tetragonal Ba4Au2Sc2HfO8 (I4/mmm); DFT (r2SCAN); energy above competing phases: 20 meV/atom
triclinic ZnIn2Te2Se2 (P1); r2SCAN + spin-orbit coupling; valence spin splitting: 9 meV; valence spin splitting coefficient α: 0.34 eV Å; conduction spin splitting: 8 meV; conduction spin splitting coefficient α: 0.46 eV Å
monoclinic La2N2S (C2/c), at 600 K; DFT (r2SCAN); lattice thermal conductivity: 1.7 W/(m K); isotopically pure lattice thermal conductivity: 1.7 W/(m K); lattice thermal conductivity in 100 nm grains: 1.4 W/(m K); lattice thermal diffusivity: 0.85 mm²/s; isochoric heat capacity: 2.05 MJ/(m³ K); heat capacity weighted anharmonic linewidth percent of frequency: 5.5
CuGeAsSe (R3m); DFT (PBEsol); volume: 21.5 Å³ per atom
BaCaZn2Ga2 (P-3m1); DFT (r2SCAN); colour CIELAB (L*): 79; colour CIELAB (a*): -2; colour CIELAB (b*): 7; colour CIELAB (C*): 7
InAs0.1875P0.75Sb0.0625/Zn0.75Cd0.25S0.4375Te0.5625 heterostructure grown on InP(110); HSE06 + spin-orbit coupling; hole barrier from the first layer into the second: 0.300 eV; calculated first layer's gap: 0.943 eV; calculated second layer's gap: 1.754 eV
CdxFe1−xSe (x = 0.75) (P63mc), substitutionally disordered alloy; hybrid DFT (HSE06); calculated band gap: 1.91 eV
Y5Sn11 (Immm); DFT (r2SCAN); resistivity times mean free path along worst axis: 48.6 ×10⁻¹⁶ Ω m²
cubic Ca2Nb2O7 (Fd-3m), hole carriers; r2SCAN + spin-orbit coupling; highest power factor over relaxation time (300 K): 15 ×10¹⁰ W/(m K² s); highest power factor over relaxation time (600 K): 24 ×10¹⁰ W/(m K² s); highest power factor over relaxation time (900 K): 25 ×10¹⁰ W/(m K² s)
monoclinic MgCdTe2 (Cm), interstitial H (H_i); r2SCAN+rVV10 with HSE06 band edges; transition level above valence band (+1/-1): 1.18 eV; transition level below conduction band (+1/-1): 1.21 eV
MgMoPoO6 (P21212); r2SCAN+rVV10; mean Bader charge (Mg): 1.77 e; mean Bader charge (Mo): 2.74 e; mean Bader charge (Po): 2.45 e; mean Bader charge (O): -1.16 e
AsF5 (P63/mmc); r2SCAN+rVV10; bulk modulus: 16 GPa
monoclinic Hf2MoWO10 (Pm), +1% biaxial strain in the (001) plane; DFT (r2SCAN); longest distance from O to its first shell of neighbours: 2.158 Å; strain normal to the (001) plane: -0.600 %
triclinic Bi2NiSiS6 (P-1); r2SCAN+rVV10; density: 5.10 g/cm³; energy above competing phases: 103 meV/atom; cohesive energy: 3.78 eV/atom
orthorhombic Ti3GeO8 (Immm); HSEsol; magnetic moment: 0.00 μB per atom
orthorhombic Li2MgBr4 (Cmmm), Mg-site vacancy (V_Mg); r2SCAN with HSE06 band edges; emission width at 300 K (electron capture at charge -1): 0.71 eV
Ba2Si5N8 (Pmn21), (001) surface, ending in Si over BaN2, from the bulk band edges; DFT (r2SCAN); surface ionization energy: 3.00 eV
Ta5B6 (Cmmm); DFT (r2SCAN); mean Bader charge (Ta): 1.23 e; mean Bader charge (B): -1.03 e
tetragonal Sr2MgGa4Sn3 (P-4m2); DFT (r2SCAN); wavelength (dip in reflectance): 490 nm; reflectance (dip in reflectance): 58 %
orthorhombic CsSmSiS4 (P212121), at 600 K; r2SCAN+rVV10; lattice thermal conductivity (a): 0.54 W/(m K); lattice thermal conductivity (b): 0.81 W/(m K); lattice thermal conductivity (c): 0.32 W/(m K)
tetragonal LaPd5InP2 (P4/mmm); DFT (r2SCAN); mean Bader basin volume (La): 19.4 Å³; mean Bader basin volume (Pd): 16.9 Å³; mean Bader basin volume (In): 15.7 Å³; mean Bader basin volume (P): 16.0 Å³
tetragonal Y2PdZn (P4/mmm); DFT (r2SCAN); permittivity at 633 nm (ε1): -5.8; permittivity at 633 nm (ε2): 9.6
rhombohedral MgNiGa4O8 (R3m); r2SCAN+U (remark: without LO-TO splitting); highest zone-center phonon: 717 cm⁻¹
TlAs (F-43m); Boltzmann equation in r2SCAN; share of the lattice thermal conductivity that is tunnelling between modes at 300 K by the Boltzmann equation in r2SCAN: 1.00 %; mean width of the phonons, as a share of their frequency, at 300 K by the Boltzmann equation in r2SCAN: 0.80 %